DFT results

r2SCAN meta-GGA run on ordered Hg0.2Zn0.8Se0.8Te0.2 in R3m, no. 160 finished: unit cell volume (hexagonal axes) = 751.7 Å³, number of atoms in the cell = 30
SevenNet-l3i5 (machine-learned potential) run on Ca3GeO5 in P-43m, no. 215 finished: unit-cell volume = 132.5 Å³, number of formula units Z = 1
r2SCAN meta-GGA run on BaNiN in Cmcm, no. 63 finished: volume of the conventional unit cell = 249.6 Å³, number of formula units Z = 4
GGA-PBEsol run on ScHfYTi5 in Amm2 finished: cell volume (Z = 2) = 311.8 Å³